Simulation summary

| formula | symmetry | system | theory | remark | result |
|---|---|---|---|---|---|
| Mg5Ag4Sn | P4/mmm | - | r²SCAN | - | d$_{NN}$(Mg–Ag) 2.86 Å; d$_{NN}$(Mg–Sn) 3.16 Å |
| triclinic C$_{20}$H$_{14}$Cl$_2$N$_2$ | P$\bar{1}$ | - | r²SCAN+rVV10 shifted to the HSE06 gap | - | photon energy hν at the 1 per micron onset of direct absorption 4.52 eV; calculated optical absorption onset relative to E$_g$ 0.03 eV; photon energy hν at the 10 per micron onset of direct absorption 4.56 eV; α$_{dir}$(589 nm) 0.00 per μm; photovoltaic efficiency limit of a 0.5 μm film from direct optical transitions 0.0 % |
| monoclinic Ni$_2$GaAs | P2$_1$/c | - | r²SCAN | - | Drude plasma energy ħΩ_p 3.89 eV; r.m.s. Fermi speed 5.04 ×10⁵ m/s; interconnect figure of merit ρλ 17.0 ×10⁻¹⁶ Ω m²; smallest intraband plasma frequency 3.55 eV; largest intraband plasma frequency 4.19 eV; ρλ along the most favorable axis 14.5 ×10⁻¹⁶ Ω m² |
| orthorhombic BaAuGa$_2$Sn | Imm2 | - | r²SCAN | - | wavelength of the reflectance dip 480 nm; reflectance R(λ$_{dip}$) 52 % |
| NaTaMoO6 | P1 | - | r²SCAN+U, an upper bound | - | energy gain from the polar distortion 15.5 meV per atom; energy barrier for polarization reversal 15.5 meV per atom |
| tetragonal CaZrSb | I4/mmm | (0 0 1) surface | r²SCAN | - | work function Φ 2.24 eV |
| triclinic SrLaTa$_2$O$_3$N$_3$ | P1 | - | r²SCAN | signs depend on the cell's orientation | SHG coefficient d$_{33}$ -56.0 pm/V; SHG coefficient d$_{32}$ -14.6 pm/V; SHG coefficient d$_{31}$ -13.0 pm/V; SHG coefficient d$_{13}$ 9.24 pm/V; SHG coefficient d$_{11}$ 6.31 pm/V; SHG coefficient d$_{14}$ -5.64 pm/V |
| monoclinic Sc$_2$Ti$_4$Sn$_3$N$_3$ | C2/c | - | r²SCAN | - | mean atomic volume 15.2 Å³/atom |
| MgCdTe2 | R3m | Mg on Cd's site, in the growth that favours it most | r²SCAN+rVV10 with HSE06 band edges | - | defect formation energy ΔH$_D$,q (q = 0, E$_F$ = E$_V$) 0.01 eV |
| trigonal Na$_2$SnTeO$_6$ | P$\bar{3}$1c | - | r²SCAN | - | optical permittivity ε$_{opt}$ 3.07; ionic dielectric constant ε$_{ion}$ 5.05; RI 1.75; birefringence magnitude 0.202; reflectance R (hν < E$_g$) 0.075; α$_{el}$ 12.9 Å³ per formula unit |
| orthorhombic HfMnB$_4$ | Pbam | - | r²SCAN | - | average atomic basin volume of hafnium from Bader analysis 11.3 Å^3; average atomic basin volume of manganese from Bader analysis 8.9 Å^3; average atomic basin volume of boron from Bader analysis 8.1 Å^3 |
| rhombohedral Rb$_4$Ba$_6$Ni$_5$Ir$_5$O$_{30}$ | R$\bar{3}$m | - | r²SCAN | - | mean atomic volume 13.8 Å³/atom |
| orthorhombic BaIn$_2$Sn$_6$ | Immm | - | r²SCAN | - | main component V$_{zz}$ of the EFG tensor at Ba 9.46 ×10²¹ V/m²; EFG asymmetry parameter η at the Ba site 0.37; magnitude of the Ba quadrupole coupling constant 54.0 MHz; highest nuclear quadrupole resonance frequency of barium 27.6 MHz; main component V$_{zz}$ of the EFG tensor at In 3.03 ×10²¹ V/m²; EFG asymmetry parameter η at the In site 0.61 |
| LiSrInF6 | P312 | - | r²SCAN | - | d$_{NN}$(Li–F) 2.04 Å; d$_{NN}$(In–F) 2.08 Å; d$_{NN}$(Sr–F) 2.44 Å |
| tetragonal GdPtSi | I4$_1$md | (1 0 0) surface, 8.2 Å slab | HSE06 | - | net magnetization 2.43 μB per atom |
| a-Ta$_2$O$_5$ | - | P replacing O (P$_{O}$), mean across sites | r²SCAN | the same calculation in HSE06 failed its lab check; a learned potential made the glass | (+1/0) thermodynamic transition level above the valence band edge 2.83 eV; (0/-1) thermodynamic transition level above the valence band edge 2.49 eV; (+1/-1) thermodynamic transition level above the valence band edge 2.66 eV |
| NaGaSb | C2/m | on the lattice of NaGaAs | HSE06 | - | calculated band-gap energy 0.49 eV |
| tetragonal Hf$_3$Ni$_4$Sb$_4$ | I$\bar{4}$2m | conduction electrons | HSE06 + SOC | - | S at carrier concentration 1e+18 cm⁻³ and T = 300 K -550 uV/K; S at carrier concentration 1e+19 cm⁻³ and T = 300 K -353 uV/K; S at carrier concentration 1e+20 cm⁻³ and T = 300 K -164 uV/K; S at carrier concentration 1e+21 cm⁻³ and T = 300 K -45 uV/K |
| lithium chloride (100) (Fm$\bar{3}$m)/strontium fluoride (111) (Fm$\bar{3}$m) interface | - | - | r²SCAN+rVV10 | - | W$_{sep}$ 0.503 J m-2; closest atomic contact across the interface 1.89 Å; interface dipole potential step ΔV 0.914 eV |
| perovskite NdRhO3 | Pnma | - | r²SCAN | - | n-type DOS effective mass 5.9 m₀; effective density of states in the conduction band at room temperature 3.6e+20 cm^-3; splitting between the lowest and second-lowest conduction bands 0.00 eV; m$_h$* 2.1 m₀; hole density-of-states effective mass 2.0 m₀; effective density of states in the valence band at room temperature 7.2e+19 cm^-3 |
| tetragonal Cs$_2$Sr$_2$BiAs | P4mm | - | r²SCAN+rVV10 | - | calculated band-gap energy 1.36 eV |
| tetragonal Ba$_3$Zr$_2$S$_7$ | I4/mmm | - | r²SCAN + SOC | The undoped crystal's own electrons and holes change the coefficient by 10 μV/K or more up to 10¹⁸ per cm³ at 600 K and up to 10¹⁹ at 900 K, and the second set's often at heavier doping and lower temperature too. Those values, of which some even have their sign reversed, hang on the gap, and on giving electrons and holes the same relaxation time. r2SCAN usually makes a gap too narrow. HSE06 gives these bands a gap of 1.24 eV | Seebeck tensor component S$_{aa}$ at 600 K without doping -604 uV/K; Seebeck tensor component S$_{aa}$ at 900 K without doping -412 uV/K; Seebeck coefficient along c at zero doping and T = 600 K 897 uV/K; Seebeck coefficient along c at zero doping and T = 900 K 675 uV/K |
| trigonal W$_2$CrSe$_4$Te$_2$ | P3m1 | biaxially strained by -0.75% in the (0001) plane | PBEsol+DMFT | - | largest long-lived d-shell local moment in the paramagnetic state 0.219 μ_B; instantaneous d-shell moment (maximum over sites) 2.120 μ_B |
| monoclinic Na$_2$MnSe$_3$ | C2/m | - | r²SCAN + SOC | - | orbital moment μ$_L$ of Mn for b-axis magnetisation 0.022 μ_B |
| trigonal CaIr$_2$P$_2$ | P3$_2$21 | - | r²SCAN | - | mean atoms-in-molecules (AIM) charge on Ca 1.47 e; mean atoms-in-molecules (AIM) charge on Ir -0.54 e; mean atoms-in-molecules (AIM) charge on P -0.19 e |
| hexagonal Na$_2$Se$_2$ | P6$_3$/mmc | - | r²SCAN+rVV10 and r²SCAN | - | α$_e$ 1.02; polaron binding energy for electrons 24 meV; electron polaron effective mass 0.39 m₀; Frohlich coupling strength for holes 2.33; binding energy of the hole polaron 57 meV; ⟨ħω_LO⟩ 23 meV |
| tetragonal MnFe$_2$Ni | P4mm | - | PBEsol | doubtful; without LO-TO splitting | highest Γ-point phonon frequency 281 1/cm |
| tetragonal HfMnNi$_6$ | P4/mmm | - | r²SCAN | - | mean atoms-in-molecules (AIM) charge on Hf 1.59 e; mean atoms-in-molecules (AIM) charge on Mn 0.69 e; mean atoms-in-molecules (AIM) charge on Ni -0.38 e |
| rhombohedral SiP | R$\bar{3}$m | at p = 4.5 GPa | r²SCAN+D3(BJ) | - | wavenumber of the lowest-lying optical phonon at the Brillouin zone centre (negative if imaginary) 114.8 1/cm |
| NaLiV2O6 | C2/c | - | r²SCAN shifted to the HSE06 gap | - | photon energy hν at the 1 per micron onset of direct absorption 4.79 eV; calculated optical absorption onset relative to E$_g$ 0.07 eV; photon energy hν at the 10 per micron onset of direct absorption 4.88 eV; α$_{dir}$(589 nm) 0.00 per μm; photovoltaic efficiency limit of a 0.5 μm film from direct optical transitions 0.0 % |
| hexagonal ScRuGe | P$\bar{6}$2m | - | r²SCAN | - | magnitude of the Ru quadrupole coupling constant 89.5 MHz; highest nuclear quadrupole resonance frequency of ruthenium 26.3 MHz |
| triclinic Mg$_2$In$_2$Bi | P$\bar{1}$ | - | r²SCAN+rVV10 | - | CIELAB lightness L* 90; CIELAB red-green coordinate a* 0.00; CIE b* -2; CIELAB chroma C* 2 |